{"compound": "Al2 Mn1 U1", "space_group": "Cmcm, no. 63", "method": "r2SCAN", "magnetic moment per atom [μB/atom]": 0.29}
{"compound": "La1 Mg2 N4 Nb1", "space_group": "Pmn21, no. 31", "system": "antisite niobium on the magnesium sublattice (Nb_Mg)", "method": "HSE06", "(+3/+2) charge transition level above the VBM [eV]": 2.22, "(+3/+2) charge transition level below the CBM [eV]": 1.28, "(+2/+1) charge transition level above the VBM [eV]": 2.39, "(+2/+1) charge transition level below the CBM [eV]": 1.11, "(+1/0) charge transition level above the VBM [eV]": 2.94, "(+1/0) charge transition level below the CBM [eV]": 0.56}
{"compound": "Ruddlesden–Popper Sr3Ti2O7", "system": "using the r²SCAN-relaxed structure", "method": "HLE17", "calculated direct band gap [eV]": 2.42}
{"compound": "Co3Ga", "space_group": "Cmcm", "system": "spins ferromagnetic", "method": "PBEsol", "average volume per atom [Å³/atom]": 11.1}
{"compound": "Ag1 Co1 F6 Sr1", "space_group": "P42nm, no. 102", "method": "r²SCAN+U shifted to the HSE06 gap", "refractive index n (λ → ∞)": 1.62, "ε∞": 2.64, "real part of the complex refractive index at 589 nm": 1.74, "double refraction at long wavelengths": 0.048, "Δn(589 nm)": 0.106, "E_onset (direct absorption, α = 1/μm) [eV]": 2.42}
{"compound": "AlCrSe3", "space_group": "Cmc21", "system": "(010) surface, ending in Se over Se and Al, from the bulk band edges", "method": "r²SCAN+rVV10", "surface electron affinity [eV]": 5.18}
{"compound": "zincblende manganous sulfide", "method": "HSE06", "ε∞": 5.08, "real part of the refractive index": 2.25, "Δn": 0.000, "reflectance in the transparent region below the gap": 0.148, "αel [Å³ per formula unit]": 5.85, "experiment": "MnS (alabandite, Fm-3m): refractive index 2.7 (at 671 nm); MnS (α, Fm-3m): electronic permittivity 6.2"}
{"compound": "Bi1 Fe1 O5 V1", "space_group": "P-1, no. 2", "method": "r²SCAN+U", "magnetic moment per atom [μB/atom]": 0.00}
{"compound": "monoclinic hafnium(IV) oxide", "space_group": "P21/c, no. 14", "system": "fluorine–tin defect pair (F_O–Sn_Hf)", "method": "PBE0", "(+1/-1) charge transition level above the VBM [eV]": 4.54}
{"compound": "F8 Hg2 K1 Li1", "space_group": "P-1, no. 2", "method": "HSE06", "calculated direct band gap [eV]": 2.30, "calculated SOC-corrected band gap [eV]": 2.27}
{"compound": "Al2 Hf1 Pt4 Sc1", "space_group": "P-6m2, no. 187", "method": "r2SCAN", "shear elastic modulus [GPa]": 62.1, "elastic modulus [GPa]": 167, "ν": 0.34, "ρ_calc [g/cm3]": 12.9, "bulk modulus (K) [GPa]": 179, "universal anisotropy index A^U": 0.10}
{"compound": "Au1 Ni2 Se4", "space_group": "P-1, no. 2", "method": "r2SCAN", "stiffness coefficient c24 [GPa]": 12.5, "stiffness coefficient c25 [GPa]": -3.7, "stiffness coefficient c26 [GPa]": 12.8, "stiffness coefficient c34 [GPa]": 18.0, "stiffness coefficient c35 [GPa]": -12.0, "stiffness coefficient c36 [GPa]": -2.1}
{"compound": "BaSrZnAs2", "space_group": "Cmc21", "method": "r²SCAN and r²SCAN+rVV10", "remark": "signs depend on the cell's orientation", "bare electronic contribution to r33 [pm/V]": -0.95, "bare electronic contribution to r13 [pm/V]": -0.31, "bare electronic contribution to r51 [pm/V]": -0.31, "bare electronic contribution to r42 [pm/V]": 0.59, "bare electronic contribution to r23 [pm/V]": 0.60}
{"compound": "Fe1 O10 P2 V2", "space_group": "P21/c, no. 14", "method": "r²SCAN+U", "magnetic moment per atom [μB/atom]": 0.00}
{"compound": "P2TeSe6", "space_group": "R3", "method": "r²SCAN+rVV10", "phonon free energy at 50 K [meV/atom]": 31, "phonon free energy at 100 K [meV/atom]": 25, "phonon free energy at 200 K [meV/atom]": 1, "phonon free energy at 298 K [meV/atom]": -33, "phonon free energy at 600 K [meV/atom]": -180, "phonon free energy at 1000 K [meV/atom]": -435}
{"compound": "Ba1 Ga2 S2 Se2", "space_group": "Cccm, no. 66", "system": "T = 600 K", "method": "r²SCAN+rVV10", "lattice thermal conductivity along the a axis within a single 100 nm grain [W m⁻¹ K⁻¹]": 2.2, "b-axis lattice thermal conductivity of a single 100 nm grain [W m⁻¹ K⁻¹]": 0.93, "c-axis lattice thermal conductivity of a single 100 nm grain [W m⁻¹ K⁻¹]": 0.77}